compound; space group; case; measured; method; result
triclinic MgAl2Te2Se2; P1; -; -; r2SCAN+rVV10; "phonon entropy Sph(50 K) 36.4 J/(mol K); phonon entropy Sph(100 K) 91.7 J/(mol K); phonon entropy Sph(200 K) 178.5 J/(mol K); phonon entropy Sph(298 K) 240.1 J/(mol K); phonon entropy Sph(600 K) 356.3 J/(mol K); phonon entropy Sph(1000 K) 444.5 J/(mol K)"
monoclinic CuSnSeS2; C2/m; on the lattice of PdSnSeS2; -; PBEsol+DMFT; Sommerfeld coefficient 5.305 mJ/(mol K²)
Pt4GaSn; P4/mmm; -; -; r²SCAN; "hull distance 56 meV atom⁻¹; E_coh per atom 5.27 eV/atom; electronic density of states at the Fermi level N(EF) 0.32 per eV per atom; Sommerfeld constant without mass enhancement 4.50 mJ/(mol K²); volumetric mass density 14.94 g/cm³; ΔEf with SOC -0.419 eV/atom"
ε-FeSi; P213; -; linear thermal expansion coefficient 13 10⁻⁶/K (298 K), heat capacity 11.4 cal/(mol K) (298 K), standard entropy 11 cal/(mol K) (298 K); PET-OMAD-S (machine-learned potential); "lowest zone-centre optic mode frequency (negative when imaginary) 199.7 cm^-1; average linear thermal expansion coefficient at room temperature 7.895 ×10⁻⁶ K⁻¹; Grüneisen coefficient at a temperature of 300 K 1.558; heat capacity at room temperature under constant pressure 42.40 J/(mol K); entropy at 298.15 K 39.68 J/(mol K)"
cubic ZrNiCuAl; F-43m; -; -; r²SCAN; "hull distance 12 meV atom⁻¹; E_coh per atom 4.97 eV/atom; electronic density of states at the Fermi level N(EF) 0.39 per eV per atom; Sommerfeld constant without mass enhancement 3.68 mJ/(mol K²); volumetric mass density 6.90 g/cm³"
tetragonal KNaGdTaO5; P4/nmm; -; -; r²SCAN; "phonon entropy Sph(50 K) 21.6 J/(mol K); phonon entropy Sph(100 K) 67.5 J/(mol K); phonon entropy Sph(200 K) 152.1 J/(mol K); phonon entropy Sph(298 K) 219.6 J/(mol K); phonon entropy Sph(600 K) 358.2 J/(mol K); phonon entropy Sph(1000 K) 468.0 J/(mol K)"
monoclinic Sr2Pd3Ga2; C2/m; -; -; r²SCAN; "hull distance 84 meV atom⁻¹; E_coh per atom 3.75 eV/atom; electronic density of states at the Fermi level N(EF) 0.45 per eV per atom; Sommerfeld constant without mass enhancement 7.35 mJ/(mol K²); volumetric mass density 6.85 g/cm³"
Hf2TiNi2Pd2As4; Pm; -; -; r²SCAN; "phonon entropy Sph(50 K) 33 J/(mol K); phonon entropy Sph(100 K) 119 J/(mol K); phonon entropy Sph(200 K) 265 J/(mol K); phonon entropy Sph(298 K) 365 J/(mol K); phonon entropy Sph(600 K) 551 J/(mol K); phonon entropy Sph(1000 K) 690 J/(mol K)"
trigonal CsV2TeO8; P-3; -; -; r²SCAN; "hull distance 63 meV atom⁻¹; E_coh per atom 4.97 eV/atom; electronic density of states at the Fermi level N(EF) 0.34 per eV per atom; Sommerfeld constant without mass enhancement 9.6 mJ/(mol K²); volumetric mass density 3.87 g/cm³; ΔEf with SOC -2.043 eV/atom"
KVP2S7; C2; -; -; r²SCAN; "phonon entropy Sph(50 K) 47 J/(mol K); phonon entropy Sph(100 K) 118 J/(mol K); phonon entropy Sph(200 K) 235 J/(mol K); phonon entropy Sph(298 K) 324 J/(mol K); phonon entropy Sph(600 K) 499 J/(mol K); phonon entropy Sph(1000 K) 636 J/(mol K)"
tetragonal CoPt5P; P4/mmm; -; -; r²SCAN; "hull distance 0.0 meV atom⁻¹; E_coh per atom 5.52 eV/atom; electronic density of states at the Fermi level N(EF) 0.43 per eV per atom; Sommerfeld constant without mass enhancement 7.07 mJ/(mol K²); volumetric mass density 16.97 g/cm³; ΔEf with SOC -0.274 eV/atom"
monoclinic GaTeS3; P21/c; -; -; r2SCAN+rVV10; "isochoric molar heat capacity at 50 K 40.0 J/(mol K); isochoric molar heat capacity at 100 K 71.0 J/(mol K); isochoric molar heat capacity at 200 K 102.0 J/(mol K); isochoric molar heat capacity at 298 K 113.0 J/(mol K); isochoric molar heat capacity at 600 K 121.5 J/(mol K); isochoric molar heat capacity at 1000 K 123.5 J/(mol K)"